DFT results

## tetragonal Al2LiNaTe4 (space group I-4)
G₀W₀@r²SCAN (with r²SCAN's spin-orbit coupling added) results
computed spin-orbit-corrected G0W0 minimum direct gap: 3.74 eV
computed energy difference between the lowest direct and fundamental quasiparticle gaps (G₀W₀ including spin–orbit coupling): 0.00 eV

## Y3RuSn3 (space group C2/m)
r2SCAN meta-GGA results
total ms (with SOC): 0.36 μB per formula unit

## monoclinic barium tellurite (BaTeO3) (space group P21/m), H at an interstitial site (H(i))
r²SCAN with HSE06 band edges results
unpaired-spin count for q = +1: 0.00
unpaired-spin count for q = 0: 1
unpaired-spin count for q = -1: 0.00

## ZnSb2O4 (space group P42/mbc)
r2SCAN meta-GGA results
principal EFG component Vzz at the Zn site: 5.11 ×10²¹ V/m²
(Vxx − Vyy)/Vzz at the Zn site: 0.03
Zn quadrupolar coupling magnitude: 15.1 MHz
highest-frequency Zn NQR line: 4.52 MHz
principal EFG component Vzz at the Sb site: -38.1 ×10²¹ V/m²
(Vxx − Vyy)/Vzz at the Sb site: 0.10

## a-Zn0.74In0.13W0.13O1.32
r2SCAN meta-GGA results
remark: a learned potential made the glass
zero-frequency dielectric constant: 13.755

## monoclinic PuRbCs2Cl6 (space group P21/c)
r²SCAN+U results
magnitude of the Pu spin magnetic moment with spin-orbit coupling: 4.55 μ_B
total ms (with SOC): 4.85 μB per formula unit

## monoclinic Cd2MgBr6 (space group C2/m)
HSE06 hybrid DFT results
computed smallest direct gap: 4.37 eV
computed band gap with SOC: 4.18 eV

## orthorhombic Pt3LaCa2 (space group Cmmm)
r2SCAN meta-GGA results
ε′(633 nm): -5.9
ε2 at 633 nm: 20

## orthorhombic Ga6Mn6Y (space group Imm2)
r2SCAN meta-GGA results
magnetization M: 0.0 μB/atom

## C18H16N2S4 (space group P-1)
r2SCAN meta-GGA results
electron band mass: 1.06 m0

## Sr3Ga2O6 (space group I4/mmm), N on O's site, site 8g at 0 0.5 0.08, in the growth that favours it most
r²SCAN with HSE06 band edges results
ΔEf(q = 0) with the Fermi energy at the VBM: 2.09 eV
ΔEf(q = -1) with the Fermi energy at the VBM: 4.23 eV

## monoclinic SnTa2ZrSe8 (space group P2/m), uniaxial strain ε = +1% along [010]
r²SCAN+rVV10 results
average volume per atom: 25 Å³ per atom